Fe-B-Sc amorphous alloy (25 at.% B and 7 at.% Sc, balance Fe) was studied in r2SCAN meta-GGA (remark: a learned potential made the glass), where its vibrational entropy at 300 K equals 2.87 k_B per atom and its E$_{ZPE}$ equals 52.0 meV atom⁻¹.
La6Sb2PTe3 in C2/m was studied in r2SCAN+rVV10, where its E_above_hull equals 12 meV atom⁻¹, its cohesive energy of the solid equals 5.28 eV atom⁻¹, its DOS(E$_{F}$) equals 0.41 per eV per atom, its Sommerfeld constant without mass enhancement equals 11.6 mJ/(mol K²), its density equals 6.23 g/cm^3 and its formation energy with SOC equals -1.774 eV atom⁻¹.
Within PBEsol+DMFT, LaLuCu$_{2}$O$_{6}$ in R32, rhombohedral (at 12 GPa) is found to have a Sommerfeld constant of 5.16 mJ/(mol K²).
Within r2SCAN meta-GGA, Th$_{3}$Pt$_{4}$Al$_{4}$ in Immm, orthorhombic is found to have an E_above_hull of 0.0 meV atom⁻¹, a cohesive energy of the solid of 6.19 eV atom⁻¹, a DOS(E$_{F}$) of 0.58 per eV per atom, a Sommerfeld constant without mass enhancement of 15.1 mJ/(mol K²), a density of 11.92 g/cm^3 and a formation energy with SOC of -1.201 eV atom⁻¹.
Ca$_{5}$Ir$_{3}$O$_{12}$ in P-62m, hexagonal was studied in r2SCAN meta-GGA, where its E_above_hull equals 0.0 meV atom⁻¹, its cohesive energy of the solid equals 5.45 eV atom⁻¹, its DOS(E$_{F}$) equals 0.15 per eV per atom, its Sommerfeld constant without mass enhancement equals 7.0 mJ/(mol K²), its density equals 6.57 g/cm^3 and its formation energy with SOC equals -2.178 eV atom⁻¹.
Within r2SCAN meta-GGA, ZrTa$_{2}$Nb in P4/mmm, tetragonal is found to have an E_above_hull of 98 meV atom⁻¹, a cohesive energy of the solid of 6.92 eV atom⁻¹, a DOS(E$_{F}$) of 1.37 per eV per atom, a Sommerfeld constant without mass enhancement of 12.92 mJ/(mol K²), a density of 11.74 g/cm^3 and a formation energy with SOC of 0.090 eV atom⁻¹.
Within PBEsol+DMFT, Ta$_{2}$NiAl$_{3}$ in R-3m, rhombohedral is found to have a Sommerfeld constant of 7.290 mJ/(mol K²).
Mn$_{2}$Ta$_{9}$S$_{6}$ in P-62m, hexagonal was studied in r2SCAN meta-GGA, where its E_above_hull equals 35 meV atom⁻¹, its cohesive energy of the solid equals 6.40 eV atom⁻¹, its DOS(E$_{F}$) equals 0.52 per eV per atom, its Sommerfeld constant without mass enhancement equals 21.1 mJ/(mol K²), its density equals 10.47 g/cm^3 and its formation energy with SOC equals -0.764 eV atom⁻¹.
Within r2SCAN, harmonic, half-Heusler NbCoSb is found to have a r2SCAN first phonon gap ω$_{top}$/ω$_{bottom}$ (no gap = 1) of 1, a r2SCAN zero-point vibrational energy of 28.1 meV atom⁻¹ and a lattice vibrational entropy (r2SCAN, T = 298 K) of 107.7 J/(mol K).
Within r2SCAN+rVV10, MgMnGa$_{4}$Se$_{8}$ in P-4, tetragonal is found to have a vibrational contribution to the entropy at 50 K of 67 J/(mol K), a vibrational contribution to the entropy at 100 K of 182 J/(mol K), a vibrational contribution to the entropy at 200 K of 368 J/(mol K), a vibrational contribution to the entropy at 298 K of 494 J/(mol K), a vibrational contribution to the entropy at 600 K of 731 J/(mol K) and a vibrational contribution to the entropy at 1000 K of 907 J/(mol K).
Within r2SCAN+rVV10, La3Bi7 in Cmmm is found to have an E_above_hull of 54 meV atom⁻¹, a cohesive energy of the solid of 3.80 eV atom⁻¹, a DOS(E$_{F}$) of 0.54 per eV per atom, a Sommerfeld constant without mass enhancement of 12.8 mJ/(mol K²), a density of 9.93 g/cm^3 and a formation energy with SOC of -0.738 eV atom⁻¹.
Within r2SCAN meta-GGA, MnZn$_{5}$ in P4/mmm, tetragonal is found to have an E_above_hull of 46 meV atom⁻¹, a cohesive energy of the solid of 1.79 eV atom⁻¹, a DOS(E$_{F}$) of 0.39 per eV per atom, a Sommerfeld constant without mass enhancement of 5.46 mJ/(mol K²) and a density of 7.53 g/cm^3.
Within PBEsol+DMFT, Ta2NiIrPt2Zn2 in C222 (-0.8% biaxial strain in the (001) plane) is found to have a Sommerfeld constant of 18.024 mJ/(mol K²).
VHf$_{3}$NbC$_{5}$ in Imm2, orthorhombic was studied in PBEsol+DMFT, where its Sommerfeld constant equals 7.92 mJ/(mol K²).
Within r2SCAN+rVV10, a-Sb-Te-Se-In (18 at.% Te, 14 at.% Se and 11 at.% In, balance Sb) (remark: a learned potential made the glass) is found to have a vibrational entropy at 300 K of 5.80 k_B per atom and an E$_{ZPE}$ of 18.4 meV atom⁻¹.
LaCuSiTe$_{4}$ in P4/nbm, tetragonal was studied in PET-MAD, harmonic, on a structure that the potential relaxed and DFT didn't, where its upper edge divided by lower edge of the lowest-frequency gap in the phonon spectrum computed with a machine-learning force field (1 without a gap) equals 1.19, its ZPE (MLIP) equals 24.6 meV atom⁻¹ and its vibrational contribution to the entropy at T = 298 K (ML potential) equals 293.3 J/(mol K).
Experimentally, AlTaNi2 (Heusler, Fm-3m) has a Sommerfeld coefficient of 10.008 mJ/(mol K²). AlTaNi$_{2}$ in P4/mmm, tetragonal was studied in PBEsol+DMFT, where its Sommerfeld constant equals 6.832 mJ/(mol K²).
LiLa2Rh4As3 in P-4m2 was studied in r2SCAN meta-GGA, where its E_above_hull equals 0.0 meV atom⁻¹, its cohesive energy of the solid equals 5.01 eV atom⁻¹, its DOS(E$_{F}$) equals 0.35 per eV per atom, its Sommerfeld constant without mass enhancement equals 8.2 mJ/(mol K²) and its density equals 8.46 g/cm^3.
Fe$_{2}$Rh$_{3}$Ir$_{4}$ in C2/m, monoclinic was studied in r2SCAN meta-GGA, where its E_above_hull equals 46 meV atom⁻¹, its cohesive energy of the solid equals 6.09 eV atom⁻¹, its DOS(E$_{F}$) equals 0.91 per eV per atom, its Sommerfeld constant without mass enhancement equals 19.35 mJ/(mol K²), its density equals 15.95 g/cm^3 and its formation energy with SOC equals -0.080 eV atom⁻¹.
BaMg$_{2}$F$_{6}$ in P4/mmm, tetragonal was studied in r2SCAN, harmonic, where its r2SCAN first phonon gap ω$_{top}$/ω$_{bottom}$ (no gap = 1) equals 1.21, its r2SCAN zero-point vibrational energy equals 50.1 meV atom⁻¹ and its lattice vibrational entropy (r2SCAN, T = 298 K) equals 216.0 J/(mol K).
Nb$_{2}$MoRu in Fm-3m, cubic was studied in GGA-PBEsol, where its lowest Γ-point phonon frequency excluding acoustic modes (imaginary reported as negative) equals 194.6 cm-1, its isotropically averaged linear thermal expansion coefficient (TEC) at 300 K equals 5.435 ×10⁻⁶ K⁻¹, its mode-averaged Grüneisen parameter at T = 300 K equals 1.642, its constant-pressure heat capacity at 300 K equals 95.00 J/(mol K) and its absolute entropy at 298.15 K equals 117.48 J/(mol K).
In the lab, GeO2 (amorphous) shows a linear thermal expansion coefficient of 6 10⁻⁶/K (glass). In the lab, GeO2 (phase not stated) shows a heat capacity of 52.1 J/(mol K) (298 K). In the lab, GeO2 (rutile, P42/mnm) shows a Grüneisen parameter of 1.166 (293 K, thermal, from Hill average bulk modulus, ultrasonic pulse). In the lab, GeO2 (tetragonal, P42/mnm) shows a standard entropy of 9.5 cal/(mol K) (298 K). Within r2SCAN meta-GGA, GeO$_{2}$ in I4$_{1}$/amd, tetragonal is found to have a lowest Γ-point phonon frequency excluding acoustic modes (imaginary reported as negative) of 181.0 cm-1, an isotropically averaged linear thermal expansion coefficient (TEC) at 300 K of 3.991 ×10⁻⁶ K⁻¹, a mode-averaged Grüneisen parameter at T = 300 K of 0.867, a constant-pressure heat capacity at 300 K of 51.51 J/(mol K) and an absolute entropy at 298.15 K of 44.37 J/(mol K).
Within PBEsol+DMFT, Ti$_{3}$InO in Pm-3m, cubic is found to have a Sommerfeld constant of 32.930 mJ/(mol K²).
La$_{3}$AgGeS$_{7}$ in P6$_{3}$, hexagonal was studied in r2SCAN meta-GGA, where its vibrational contribution to the entropy at 50 K equals 42 J/(mol K), its vibrational contribution to the entropy at 100 K equals 131 J/(mol K), its vibrational contribution to the entropy at 200 K equals 282 J/(mol K), its vibrational contribution to the entropy at 298 K equals 388 J/(mol K), its vibrational contribution to the entropy at 600 K equals 588 J/(mol K) and its vibrational contribution to the entropy at 1000 K equals 738 J/(mol K).